Computed values

formula & symmetry & case & functional & remark & result \\
\hline
Sc6Mg5Tl & Cmmm & - & r²SCAN & - & resistivity–mean free path product along the worst axis 26.1 ×10⁻¹⁶ Ω m² \\
Sn5F12 & P21/c & - & r2SCAN shifted to the HSE06 gap & - & threshold energy for direct absorption of 1 per micrometer 4.68 eV; calculated absorption onset relative to the band gap 0.08 eV; threshold energy for direct absorption of 10 per micrometer 5.35 eV; direct absorption coefficient at 589 nm 0.00 per μm; theoretical maximum power conversion efficiency of a 0.5 μm thick solar cell from direct absorption 0.0 % \\
antiperovskite K3OI & - & missing O atom & r2SCAN+rVV10 with HSE06 band edges & further charges may be stable & double donor level (+2/+1) above E_v 0.60 eV; double donor level (+2/+1) below E_c 1.78 eV; donor level (+1/0) above E_v 2.10 eV; donor level (+1/0) below E_c 0.27 eV \\
Cs2NaAsO4 & P21/m & p-type transport & r2SCAN with spin–orbit coupling & The holes are so heavy that they may hop rather than move in bands, which the calculation assumes & thermoelectric power (TEP) at 900 K with doping of 1e+18 per cubic centimetre 882 μV K⁻¹; thermoelectric power (TEP) at 900 K with doping of 1e+19 per cubic centimetre 684 μV K⁻¹; thermoelectric power (TEP) at 900 K with doping of 1e+20 per cubic centimetre 486 μV K⁻¹; thermoelectric power (TEP) at 900 K with doping of 1e+21 per cubic centimetre 288 μV K⁻¹ \\
LaYIn2 & Pmmm & - & r²SCAN & - & plasma frequency ω_p 3.51 eV; rms Fermi velocity ⟨v_F²⟩^(1/2) 5.06 ×10⁵ m/s; resistivity–mean free path product (ρλ) 23.5 ×10⁻¹⁶ Ω m²; ω_p,min 2.79 eV; ω_p,max 4.06 eV; best-axis ρλ 18.3 ×10⁻¹⁶ Ω m² \\
TbAgTe2 & P-421m & (001) surface & band alignment (HSE06, as a correction to r2SCAN+rVV10) & 4f levels left out & HSE06 limiting barrier height for carriers from GaAs -0.05 eV; hole barrier height Φ_h from GaAs (HSE06, most stable facet) -0.05 eV; HSE06 CBO vs. GaAs at the lowest-energy facet 0.09 eV \\
CdI2-type SnSe2 & - & at 1 GPa & rVV10 & without LO-TO splitting & highest-frequency Γ mode without LO–TO splitting 222 1/cm \\
Ti3BBi & P63/mmc & - & r²SCAN & - & reflectance (λ = 450 nm) 46 %; reflectance (λ = 550 nm) 41 %; reflectance (λ = 633 nm) 49 %; reflectance (λ = 650 nm) 50 % \\